Simulation summary

Calculations on amorphous Al77La23 oxynitride with 24% N with r2SCAN+rVV10 (remark: a learned potential made the glass; this method failed its lab check; its conductivities tend to be low) yield an Allen-Feldman thermal conductivity at 600 K of 1.20 W/mK.

With r2SCAN+rVV10, we obtain for a-Se-As-Ge (39 at.% As and 9 at.% Ge, balance Se) (remark: a learned potential made the glass; this method failed its lab check; its conductivities tend to be low) an Allen-Feldman thermal conductivity at 100 K of 0.133 W/mK, an Allen-Feldman thermal conductivity at 150 K of 0.141 W/mK, an Allen-Feldman thermal conductivity at 200 K of 0.145 W/mK, an Allen-Feldman thermal conductivity at 250 K of 0.147 W/mK, an Allen-Feldman thermal conductivity at 400 K of 0.149 W/mK and an Allen-Feldman thermal conductivity at 500 K of 0.150 W/mK.

Calculations on amorphous Si50K30P20 oxide with r2SCAN+rVV10 (remark: a learned potential made the glass; this method failed its lab check; its conductivities tend to be low) yield an Allen-Feldman thermal conductivity at 100 K of 0.319 W/mK, an Allen-Feldman thermal conductivity at 150 K of 0.399 W/mK, an Allen-Feldman thermal conductivity at 200 K of 0.454 W/mK, an Allen-Feldman thermal conductivity at 250 K of 0.495 W/mK, an Allen-Feldman thermal conductivity at 400 K of 0.572 W/mK and an Allen-Feldman thermal conductivity at 500 K of 0.602 W/mK.

Calculations on a-Hf24.6Y12.3Al4.1O29.5N29.5 with r2SCAN+rVV10 (remark: a learned potential made the glass; this method failed its lab check; its conductivities tend to be low) yield an Allen-Feldman thermal conductivity at 100 K of 0.404 W/mK, an Allen-Feldman thermal conductivity at 150 K of 0.541 W/mK, an Allen-Feldman thermal conductivity at 200 K of 0.644 W/mK, an Allen-Feldman thermal conductivity at 250 K of 0.720 W/mK, an Allen-Feldman thermal conductivity at 400 K of 0.843 W/mK and an Allen-Feldman thermal conductivity at 500 K of 0.881 W/mK.

Calculations on a-Zr14.3La13.9Hf10.5O42.9N18.4 with r2SCAN+rVV10 (remark: a learned potential made the glass; this method failed its lab check; its conductivities tend to be low) yield an Allen-Feldman thermal conductivity at 600 K of 0.872 W/mK.

Calculations on amorphous Ge50Si20Se30 with r2SCAN+rVV10 (remark: a learned potential made the glass; this method failed its lab check; its conductivities tend to be low) yield an Allen-Feldman thermal conductivity at 100 K of 0.219 W/mK, an Allen-Feldman thermal conductivity at 150 K of 0.243 W/mK, an Allen-Feldman thermal conductivity at 200 K of 0.253 W/mK, an Allen-Feldman thermal conductivity at 250 K of 0.258 W/mK, an Allen-Feldman thermal conductivity at 400 K of 0.265 W/mK and an Allen-Feldman thermal conductivity at 500 K of 0.266 W/mK.

Calculations on a-Se-Te-Ge (29 at.% Te and 23 at.% Ge, balance Se) with r2SCAN+rVV10 (remark: a learned potential made the glass; this method failed its lab check; its conductivities tend to be low) yield an Allen-Feldman thermal conductivity at 100 K of 0.114 W/mK, an Allen-Feldman thermal conductivity at 150 K of 0.119 W/mK, an Allen-Feldman thermal conductivity at 200 K of 0.121 W/mK, an Allen-Feldman thermal conductivity at 250 K of 0.122 W/mK, an Allen-Feldman thermal conductivity at 400 K of 0.123 W/mK and an Allen-Feldman thermal conductivity at 500 K of 0.124 W/mK.

With r2SCAN+rVV10, we obtain for a-Zr-Pb-Ti-O (cation ratio Zr:Pb:Ti = 50:25:25) (remark: a learned potential made the glass; this method failed its lab check; its conductivities tend to be low) an Allen-Feldman thermal conductivity at 100 K of 0.360 W/mK, an Allen-Feldman thermal conductivity at 150 K of 0.514 W/mK, an Allen-Feldman thermal conductivity at 200 K of 0.627 W/mK, an Allen-Feldman thermal conductivity at 250 K of 0.707 W/mK, an Allen-Feldman thermal conductivity at 400 K of 0.834 W/mK and an Allen-Feldman thermal conductivity at 500 K of 0.873 W/mK.

Calculations on a-Te-As (45 at.% As, balance Te) with r2SCAN+rVV10 (remark: a learned potential made the glass; this method failed its lab check; its conductivities tend to be low) yield an Allen-Feldman thermal conductivity at 600 K of 0.142 W/mK.

With r2SCAN+rVV10, we obtain for a-Se-Sb-Ge-S (28 at.% Sb, 10 at.% Ge and 10 at.% S, balance Se) (remark: a learned potential made the glass; this method failed its lab check; its conductivities tend to be low) an Allen-Feldman thermal conductivity at 100 K of 0.137 W/mK, an Allen-Feldman thermal conductivity at 150 K of 0.147 W/mK, an Allen-Feldman thermal conductivity at 200 K of 0.151 W/mK, an Allen-Feldman thermal conductivity at 250 K of 0.153 W/mK, an Allen-Feldman thermal conductivity at 400 K of 0.155 W/mK and an Allen-Feldman thermal conductivity at 500 K of 0.156 W/mK.

With r2SCAN+rVV10, we obtain for a-Se-Ge-Si-Te (22 at.% Ge, 14 at.% Si and 12 at.% Te, balance Se) (remark: a learned potential made the glass; this method failed its lab check; its conductivities tend to be low) an Allen-Feldman thermal conductivity at 600 K of 0.144 W/mK.

Calculations on amorphous Si41H32C27 at 2.045 g/cm³ with r2SCAN+rVV10 (remark: a learned potential made the glass; the alloy has partly unmixed; this method failed its lab check; its conductivities tend to be low) yield an Allen-Feldman thermal conductivity at 100 K of 0.296 W/mK, an Allen-Feldman thermal conductivity at 150 K of 0.429 W/mK, an Allen-Feldman thermal conductivity at 200 K of 0.524 W/mK, an Allen-Feldman thermal conductivity at 250 K of 0.593 W/mK, an Allen-Feldman thermal conductivity at 400 K of 0.712 W/mK and an Allen-Feldman thermal conductivity at 500 K of 0.752 W/mK.

Calculations on a-Hf0.75Si0.25O0.8N0.8 with r2SCAN+rVV10 (remark: a learned potential made the glass; this method failed its lab check; its conductivities tend to be low) yield an Allen-Feldman thermal conductivity at 600 K of 0.869 W/mK.

With r2SCAN+rVV10, we obtain for a-Hf21.9Y12.4Si3.4O48.6N13.7 (remark: a learned potential made the glass; this method failed its lab check; its conductivities tend to be low) an Allen-Feldman thermal conductivity at 100 K of 0.413 W/mK, an Allen-Feldman thermal conductivity at 150 K of 0.561 W/mK, an Allen-Feldman thermal conductivity at 200 K of 0.670 W/mK, an Allen-Feldman thermal conductivity at 250 K of 0.747 W/mK, an Allen-Feldman thermal conductivity at 400 K of 0.869 W/mK and an Allen-Feldman thermal conductivity at 500 K of 0.907 W/mK.

With r2SCAN+rVV10, we obtain for a-Al-Zr-O (cation ratio Al:Zr = 82:18) (remark: a learned potential made the glass; this method failed its lab check; its conductivities tend to be low) an Allen-Feldman thermal conductivity at 600 K of 1.67 W/mK.

With r2SCAN+rVV10, we obtain for a-La0.62Hf0.38O1.449N0.161 (remark: a learned potential made the glass; this method failed its lab check; its conductivities tend to be low) an Allen-Feldman thermal conductivity at 100 K of 0.421 W/mK, an Allen-Feldman thermal conductivity at 150 K of 0.554 W/mK, an Allen-Feldman thermal conductivity at 200 K of 0.645 W/mK, an Allen-Feldman thermal conductivity at 250 K of 0.706 W/mK, an Allen-Feldman thermal conductivity at 400 K of 0.796 W/mK and an Allen-Feldman thermal conductivity at 500 K of 0.822 W/mK.